Task: estimate the DFT-r2SCAN result for TaSrF$_{7}$ (P2$_{1}$/m).
Answer: average second-order on-site IFC of Sr atoms 97 N/m, average second-order on-site IFC of Ta atoms 736 N/m and average second-order on-site IFC of F atoms 150 N/m